First-principles data

r²SCAN+rVV10 predicts that Cu2MgGeTe4 in I-42m has a root mean square atomic displacement (Te, ∥ c, 298 K) of 0.112 Å and a root mean square atomic displacement (Te, ⊥ c, 298 K) of 0.113 Å.